Computed values

crystal  space group  case  method  remark  result
tetragonal V₂MoRu  #123  using the Nb₂MoRu cell parameters  LAK  -  density of states N(E) averaged over approximately EF ± 0.2 eV 0.448 states/eV per atom; mean Fermi speed 3.802 10⁵ m/s
ScCoPdAl  F-43m  (110) surface, 8.7 Å film  mBEEF  -  density of states N(E) averaged over approximately EF ± 0.2 eV 0.413 states/eV per atom; near-EF spin polarization 19.09 %; maximum local spin moment 1.424 μ_B
CuSiP2  I-42d  -1.2% uniaxial strain along [100]  DFT (LDA)  -  density of states N(E) averaged over approximately EF ± 0.2 eV 0.536 states/eV per atom
cubic IrRu₃  #221  -  BLYP  -  density of states N(E) averaged over approximately EF ± 0.2 eV 0.975 states/eV per atom; mean Fermi speed 6.268 10⁵ m/s
tetragonal Zr₂AuAl  #139  -  WC  -  density of states N(E) averaged over approximately EF ± 0.2 eV 0.974 states/eV per atom; mean Fermi speed 3.967 10⁵ m/s
TiCoAgCu  P4mm  at 4 GPa  DFT-PBEsol  -  density of states N(E) averaged over approximately EF ± 0.2 eV 0.900 states/eV per atom; mean Fermi speed 2.136 10⁵ m/s; Drude plasma energy ħω_p averaged over directions 3.699 eV; intraband plasma energy for polarisation parallel to the basal plane 4.131 eV; ħω_p,c 2.631 eV; ⟨ρλ⟩ (orientational average) 11.61 10⁻¹⁶ Ω m²
rhombohedral Sc₄Ir₃  #166  -  DFT-PBEsol  -  density of states N(E) averaged over approximately EF ± 0.2 eV 0.573 states/eV per atom; polycrystalline shear modulus in the Voigt-Reuss-Hill approximation 53.94 GPa; modulus of elasticity (Hill average) 143.3 GPa; stiffness matrix element C11 212.8 GPa; stiffness matrix element C12 104.5 GPa; stiffness matrix element C13 107.3 GPa
tetragonal CePtSi  #109  (100) surface, 6.1-Å-thick slab  DFT-PBEsol  -  density of states N(E) averaged over approximately EF ± 0.2 eV 2.954 states/eV per atom
orthorhombic SrLaCu  #63  -  DFT-HSE06  -  density of states N(E) averaged over approximately EF ± 0.2 eV 0.861 states/eV per atom
monoclinic Nb₂WTe₆  #12  -  r²SCAN+D3(BJ)  doubtful  density of states N(E) averaged over approximately EF ± 0.2 eV 0.296 states/eV per atom
orthorhombic SnSe  #42  4 GPa  rev-vdW-DF2  -  density of states N(E) averaged over approximately EF ± 0.2 eV 0.229 states/eV per atom; mean Fermi speed 5.472 10⁵ m/s
cubic PtCu₃  #221  uniaxially strained by +3% along [110], zero transverse strain  DFT-PBEsol  -  density of states N(E) averaged over approximately EF ± 0.2 eV 0.486 states/eV per atom; mean Fermi speed 5.511 10⁵ m/s; E_strained − E_unstrained 9.640 meV atom⁻¹; uniaxial stress (tension positive) 7.985 GPa